First-principles data

r2SCAN+U run on NiVAsO6 in No. 163 finished: volume of the unit cell (18 atoms) = 177.5 Å³, volume per atom = 9.860 Å³
DFT (PBE) run on ordered In0.875Al0.125P in No. 111 finished: volume of the unit cell (16 atoms) = 410.1 Å³
GFN1-xTB (tight binding) run on rutile titania in No. 136 finished: volume of the unit cell = 55.61 Å³, number of atoms in the cell = 6, volume per atom = 9.268 Å³
DFT (PBEsol) run on NiRu in R-3m finished: volume of the unit cell (hexagonal axes) = 72.20 Å³, number of atoms in the cell = 6
vdW-DF2 run on HfZrS2Se2 in P2/m finished: volume of the unit cell = 159.0 Å³, number of formula units Z = 1
PET-OMat-S (machine-learned potential) run on TiWB2 in No. 38 finished: volume of the unit cell = 82.83 Å³, number of atoms in the cell = 8
DFT (r2SCAN) run on CuZnSe2 in No. 160 finished: volume of the unit cell (hexagonal axes) = 256.8 Å³, number of formula units Z = 3
r2SCAN+U run on Cs2PdPu3O12 in No. 148 finished: volume of the unit cell (hexagonal axes, 54 atoms) = 959.6 Å³
DFT (PBEsol) run on Ca2Co2O5 in No. 123 (remark: not the ground state; doubtful) finished: volume of the unit cell = 97.20 Å³, number of formula units Z = 1
DFT (PBE) run on Sc2InN3 in No. 164 finished: volume of the unit cell (6 atoms) = 72.36 Å³
DFT (PBE) run on CoNiGeSi in No. 31 finished: volume of the unit cell = 102.3 Å³, number of atoms in the cell = 8
DFT (r2SCAN) run on La6Zn2N in No. 14 finished: volume of the unit cell = 532.1 Å³, number of atoms in the cell = 18